## Pb4CdS4Se (R3m)
r2SCAN results
hole effective mass (harmonic mean over directions): 0.249 m₀

## Ruddlesden-Popper Ba2SnO4 (I4/mmm)
r2SCAN results
remark: doubtful
hole effective mass (harmonic mean over directions): 1.849 m₀

## RuO4 (C2/c), +1% (001) biaxial strain
r2SCAN+rVV10 results
remark: doubtful
hole effective mass (harmonic mean over directions): 2.420 m₀

## Ga2MgSe2S2 (C2), cell parameters taken from MgAl2Se2S2
HSE06 results
remark: doubtful
hole effective mass (harmonic mean over directions): 0.607 m₀

## KI2 (C2/m)
r2SCAN results
remark: doubtful
hole effective mass (harmonic mean over directions): 2.882 m₀

## MoZn2O4 (C2/c), +1.2% [010] uniaxial strain
PBEsol results
hole effective mass (harmonic mean over directions): 0.312 m₀
strain energy per atom: 0.279 meV per atom
uniaxial stress (tension positive): 0.850 GPa

## Ge2SSe3 (C2)
optB88-vdW results
remark: doubtful
hole effective mass (harmonic mean over directions): 0.499 m₀

## In3ScZn2O8 (R-3m)
r2SCAN results
hole effective mass (harmonic mean over directions): 1.315 m₀

## AlCa3AsO3 (P6_3/mmc)
r2SCAN results
hole effective mass (harmonic mean over directions): 0.603 m₀

## Y2SSe2 (R3m)
LDA results
hole effective mass (harmonic mean over directions): 0.880 m₀

## C14H12O8S4 (P-1)
r2SCAN+D3(BJ) results
hole effective mass (harmonic mean over directions): 2.168 m₀

## AlMg2AgS4 (I-42m)
WC results
hole effective mass (harmonic mean over directions): 1.652 m₀

## Pb2Hg2MgTe5 (Imm2)
r2SCAN results
hole effective mass (harmonic mean over directions): 0.597 m₀

## SnBrI (Pnma), +0.5% (001) biaxial strain
LDA results
hole effective mass (harmonic mean over directions): 0.563 m₀

## In2Sr3O5Se (P4/mmm)
EV93 results
remark: doubtful
hole effective mass (harmonic mean over directions): 1.237 m₀

## AlIn3S2Se4 (Cm)
LMBJ results
remark: doubtful
hole effective mass (harmonic mean over directions): 0.647 m₀